Calculated properties

Calculations on Sr2Si5N8 [Pmn2_1] (600 K) with r2SCAN yield a lattice contribution to the thermal conductivity along a within one grain of size 100 nm of 2.9 W/m-K, a κL along b in a single 100 nm grain of 2.1 W/m-K and a grain-interior phonon thermal conductivity parallel to c at 100 nm grain size of 2.6 W/m-K.
With r2SCAN+rVV10, we obtain for a-Se0.72Ge0.19S0.09 (remark: a learned potential made the glass) an ε∞ of 6.21 and a total static dielectric constant of 7.69.
Calculations on Sr6Bi2SbI3 [C2/m] with r2SCAN+rVV10 yield a per-atom electron population of the occupied Bi(6s) states of 1.8, a centre of gravity of the occupied Bi 6s states with respect to the top of the valence band of -9.38 eV, a per-atom electron population of the occupied Bi(6p) states of 5.0, a centre of gravity of the occupied Bi 6p states with respect to the top of the valence band of -0.73 eV, a per-atom electron population of the occupied Sb(5s) states of 1.8 and a centre of gravity of the occupied Sb 5s states with respect to the top of the valence band of -7.85 eV.
With r2SCAN, we obtain for amorphous Ga2O3 on GaSb (remark: a learned potential made the glass; this method failed its lab check) a gate dielectric density of 4.987 g/cm3 and an insulator ε∞ of 3.396.
Calculations on YSc2Pd9 [P4/mmm] with r2SCAN yield a smallest palladium–palladium separation d_min of 2.80 Å, a shortest Sc–Pd bond length of 2.80 Å and a shortest Y–Pd bond length of 2.84 Å.
Calculations on BaAu11In [C2/m] with r2SCAN yield a DOS(EF) (with SOC) of 0.29 per eV per atom.
Calculations on RaBe(PO4)F [Cc] with r2SCAN shifted to the HSE06 gap yield a direct absorption onset at α = 1 μm⁻¹ of 8.32 eV, a theoretical absorption onset relative to the band gap of 0.70 eV, a direct absorption onset at α = 10 μm⁻¹ of 9.09 eV, a direct absorption coefficient at 589 nm of 0.00 per μm and a theoretical maximum power conversion efficiency of a 0.5 μm thick solar cell from direct absorption of 0.0 %.
Calculations on YAm2TaO6 [P2_1/c] with r2SCAN yield a largest sphere-integrated spin magnetic moment of 6.10 μ_B and an energy of the most stable non-altermagnetic spin configuration with respect to the most stable altermagnetic one of -13 meV per magnetic atom.
Calculations on F on N's site next to Sc on Ga's site in wurtzite GaN [P63mc] with HSE06 (remark: shallow levels aren't counted) yield a highest charge state in which the defect is stable of 2 e and a most negative thermodynamically stable charge state of 0 e.
With MEAM (force field), we obtain for Fe3Ni7 [C2/m] (+4.5% biaxial strain in the (001) plane) a cell volume per atom of 12.0 Å^3/atom.
With r2SCAN, we obtain for Ga4SnS7 [Pc] (300 K) a lattice contribution to the thermal conductivity along a within one grain of size 100 nm of 1.0 W/m-K, a κL along b in a single 100 nm grain of 0.64 W/m-K and a grain-interior phonon thermal conductivity parallel to c at 100 nm grain size of 0.73 W/m-K.
With r2SCAN, we obtain for Hf6Co2Pt [Immm] a shortest Hf–Co bond length of 2.49 Å and a shortest Hf–Pt bond length of 2.76 Å.
Calculations on Hg2SnGeAsP3 [P1] with BEEF-vdW yield an energy of mixing ΔE_mix (reference states: Hg2SnGeAs4 and Hg2SnGeP4, both in space group I-4) of 3.887 meV atom⁻¹.
Calculations on Y2Ni3AlGe4 [P-4m2] with r2SCAN yield a reflectivity at 450 nm of 45 %, a reflectivity at 550 nm of 48 %, a reflectivity at 633 nm of 48 % and a reflectivity at 650 nm of 48 %.
With HSE06, we obtain for Co2Zn [P-3m1] a theoretical band gap of 0.00 eV.
Calculations on ScSi/InAs (001) with r2SCAN with HSE06 band edges (remark: this method failed a lab check: a barrier's change between two contacts on one III–V crystal; this method failed a lab check: a barrier's change between two nitrides or other such compounds on Si or Ge) yield an electron injection barrier of -0.465 eV and a hole injection barrier of 0.714 eV.
With MS0, we obtain for MgNiSn2O6 [R3] a total magnetic moment per atom of 0.20 Bohr magnetons per atom.
Calculations on Cs5RbAu6 [Immm] with r2SCAN yield a shortest Rb–Au bond length of 3.60 Å and a shortest Cs–Au bond length of 3.65 Å.
Calculations on Ca3YAg4 [P4/mmm] with r2SCAN yield an elastic constant C11 of 64.1 GPa, an elastic constant C12 of 38.4 GPa, an elastic constant C13 of 34.4 GPa, an elastic constant C33 of 65.2 GPa, an elastic constant C44 of 18.9 GPa and an elastic constant C66 of 22.8 GPa.
With r2SCAN, we obtain for RbIrTe2 [P-3m1] a lowest optical-branch frequency at the BZ center (negative for an imaginary mode) of 63.44 1/cm, a Tr(κL)/3 at room temperature of 5.675 W/m-K, a lattice contribution to the thermal conductivity normal to the c axis at room temperature of 7.725 W/m-K, a κL,c(300 K) of 1.574 W/m-K and an orientation-averaged phonon thermal conductivity at room temperature for isotopically pure material of 5.780 W/m-K.
With r2SCAN+rVV10, we obtain for MgSb2 [Immm] an electronic density of states at the Fermi level N(EF) of 0.37 per eV per atom.
Calculations on MgTiCl6 [R-3] with HISS yield an elastic constant C33 of 68.02 GPa, an elastic constant C44 of 26.06 GPa, a Voigt-Reuss-Hill Poisson ratio ν_VRH of 0.164, a speed of sound (longitudinal, polycrystalline) of 4.529 km s⁻¹, a shear sound speed (polycrystalline) of 2.873 km s⁻¹ and an elastic Debye temperature θD of 332.2 K.
Calculations on the C15 NdPt2 (110)/orthorhombic SrSnO3 (001) contact, fit 2 with r2SCAN+rVV10 with HSE06 band edges (remark: this method failed a lab check: a barrier's change between two metals on one substrate; 4f levels left out) yield an electron injection barrier of 0.125 eV and a hole injection barrier of 3.45 eV.
With r2SCAN, we obtain for AgBiF4 [P4/mmm] an average self-force constant of Ag of 54 N/m, an average self-force constant of Bi of 176 N/m and an average self-force constant of F of 65 N/m.
Calculations on MnTeS [F-43m] with r2SCAN shifted to the HSE06 gap yield a direct absorption coefficient at 589 nm of 46 per μm and a theoretical maximum power conversion efficiency of a 0.5 μm thick solar cell from direct absorption of 6.8 %.
With r2SCAN with HSE06 band edges, we obtain for Cl_O in Na2PdO2 [Immm] (remark: further charges may be stable) a zero-phonon line for hole capture in charge state 0 of 1.82 eV, a relaxation energy E_rel (hole capture, initial charge 0) of 0.48 eV, an average phonon energy ⟨ħω⟩ for hole trapping at a defect of charge 0 of 58 meV, a lower limit on the Huang–Rhys factor for hole capture by a center of charge 0 of 8.3, a classical hole capture barrier from the configuration coordinate diagram (initial charge 0) of 0.92 eV and a luminescence peak if a centre of charge 0 captures a hole radiatively of 1.34 eV.
Calculations on Mg3La3Pd2In [P-62m] with SevenNet-l3i5 (machine-learned potential) yield a shear modulus (VRH average) of 12.78 GPa, a Hill-averaged Young's modulus of 35.56 GPa, an elastic constant C11 of 67.71 GPa, an elastic constant C12 of 42.93 GPa, an elastic constant C13 of 49.67 GPa and an elastic constant C33 of 70.87 GPa.
Calculations on Ra2P2S6 [P2_1/c] with r2SCAN + SOC yield a spin splitting of the valence band of 0.00 meV, a spin-splitting parameter α of the valence band of 0.00 eV Å, a spin splitting of the conduction band of 0.00 meV and a SOC-induced spin-splitting parameter α (conduction band) of 0.00 eV Å.
With r2SCAN+rVV10, we obtain for C8H8HoNO9 [P-1] an elastic constant C44 of 26.3 GPa, an elastic constant C55 of 10.8 GPa, an elastic constant C66 of 5.6 GPa, an elastic constant C14 of -8.9 GPa, an elastic constant C15 of -1.9 GPa and an elastic constant C16 of 1.4 GPa.
Calculations on N_S in 2H-SnS2 with HSE06 yield an emission FWHM at room temperature for hole capture in charge state -1 of 0.45 eV.
With r2SCAN, we obtain for Hf2ZrInN [P4/mmm] an interband imaginary permittivity ε″ at 0.5 eV of 56, an interband imaginary permittivity ε″ at 0.75 eV of 39, an interband imaginary permittivity ε″ at 1 eV of 32, an interband imaginary permittivity ε″ at 1.25 eV of 26, an interband imaginary permittivity ε″ at 1.5 eV of 19 and an interband imaginary permittivity ε″ at 2 eV of 13.
With r2SCAN+rVV10, we obtain for CuGe2Se4 [P-42m] a hyperbolic bandwidth of 0.17 eV and an absorptive part ε2 of the interband dielectric function averaged from 800 to 2500 nm of 3.0.